Calculated properties

When the (11-2) surface of monoclinic hafnium copper germanide (Hf4CuGe4) [C2/m, No. 12] is calculated with PET-MAD, on structures that it relaxed and DFT didn't (remark: on (11−2), with the saddle 0.50 eV below the gas), the activation energy for dissociative chemisorption of H2O(g) (ML potential energies and geometries) is 0.00 eV.